Computed values

| formula | space group | system | functional | remark | formation energy [eV/atom] | experiment |
|---|---|---|---|---|---|---|
| Cs2SnP2O7 | No. 100 | - | r2SCAN+rVV10 | - | -2.34 | - |
| HgZnS2 | No. 26 | - | r2SCAN+rVV10 | - | -0.57 | - |
| delta-Al3Ni2 | - | - | vdW-DF2 | - | -0.66 | formation enthalpy = -67.5 kcal/mol (298 K) |
| TaWMo2 | No. 225 | - | PET-MAD-S 1.6 (machine-learned potential) | - | -0.13 | - |
| phosphorus pentachloride | No. 35 | - | r2SCAN+D4 | - | -0.78 | PCl5 (P4/n): formation enthalpy = -106 kcal/mol (relative to white phosphorus) |
| TiInN2 | P4/mmm | 1 + 1 superlattice | DFT-PBE | - | -0.42 | - |
| iridium monophosphide | No. 14 | no spin | DFT-r2SCAN | - | -0.47 | - |
| LaRuSi3 | I4mm | - | PBEsol+SOC | doubtful: it includes the strain energy of another functional's geometry | -0.76 | - |
| LiThCuP2 | No. 62 | - | DFT (LDA) | - | -0.93 | - |
| Ce2Ru5Ge4 | Fmmm | - | DFT-r2SCAN | - | -0.51 | - |
| InC3Te | P-6m2 | - | r2SCAN+rVV10 | - | -0.16 | - |
| Ba2In2O5 | Ima2 | - | DFT-r2SCAN | - | -2.32 | - |
| Ge2I3Cl | No. 156 | - | r2SCAN+D4 | - | -0.43 | - |
| Th2ZnP2O2 | No. 115 | - | r2SCAN+rVV10 | - | -2.44 | - |
| MoCu | P4/mmm | - | DFT-PBE | - | 0.24 | - |
| WMoBSi | No. 156 | - | PET-MAD-S 1.6 (machine-learned potential) | - | -0.14 | - |
| TiMoB2O8 | No. 119 | - | DFT-r2SCAN | - | -2.52 | - |
| GeSi2 | I41/amd | - | DFT-PBEsol | - | 0.01 | - |
| TlPbTe2F2 | No. 99 | - | r2SCAN+rVV10 | - | -1.30 | - |
| Li5Sn2 | No. 166 | - | DFT-r2SCAN | - | -0.44 | formation enthalpy = -282 kJ/mol (δ) |
| ThBC | No. 141 | - | DFT-r2SCAN | - | -0.53 | - |
| LaRuH4 | No. 40 | - | r2SCAN+rVV10 | - | -0.56 | - |
| FeB-type LaCu | - | - | DFT-r2SCAN | - | -0.17 | - |
| HfTi3N4 | No. 65 | - | MACE-MPA-0 (machine-learned potential) | - | -1.77 | - |
| Li4C2H3 | P-6m2 | - | DFT-r2SCAN | - | -0.22 | - |
| Rb2NaYbF6 | Fm-3m | - | DFT-HSE06 | - | -3.36 | - |
| NaSr3TaAs4 | No. 160 | - | DFT-PBE | - | -0.79 | - |
| LuInO3 | No. 167 | - | DFT-r2SCAN | - | -2.69 | - |
| CsSiH3 | No. 160 | - | DFT-r2SCAN | - | -0.19 | - |
| zinc hydride | No. 122 | - | DFT-r2SCAN | - | 0.07 | - |
| KTaP2O6(P2O7) | No. 19 | - | DFT-r2SCAN | - | -2.50 | - |
| NaYI3 | No. 188 | - | r2SCAN+rVV10 | - | -1.39 | - |